r²SCAN run on BaMn2O3 (Immm) finished: T_MF = 393 K
r²SCAN run on SrMnO3 (C2/c) finished: T_MF = 568 K, paramagnetic Curie temperature θ_p = -526 K, magnon bandwidth W = 108 meV, maximum spin wave speed c_max = 39 km/s, lowest magnon propagation speed = 4.5 km/s
r²SCAN run on KNi2S2 (I4/mmm) finished: T_MF = 1270 K, paramagnetic Curie temperature θ_p = 1270 K, magnon bandwidth W = 1020 meV
r²SCAN run on Ra2NbF8 (Cm) finished: T_MF = 34 K, paramagnetic Curie temperature θ_p = -34 K, magnon bandwidth W = 18 meV, maximum spin wave speed c_max = 11 km/s
r²SCAN run on Sr4MnN4 (P-1) (remark: With all its spins parallel, the crystal lies 42 meV per spin above this order in r2SCAN, which is far more than in the model. So its spins don't follow the model, and none of these values can be relied on) finished: T_MF = 40 K, paramagnetic Curie temperature θ_p = 12 K, magnon bandwidth W = 22 meV
r²SCAN run on BaNbV2O8 (P-3m1) finished: T_MF = 340 K, paramagnetic Curie temperature θ_p = 327 K
r²SCAN run on SrYIrO6 (P-31c) finished: T_MF = 180 K, paramagnetic Curie temperature θ_p = 180 K, magnon bandwidth W = 64 meV
r²SCAN run on BaSr2MnS4 (Cmcm) finished: T_MF = 176 K, paramagnetic Curie temperature θ_p = -197 K, magnon bandwidth W = 19 meV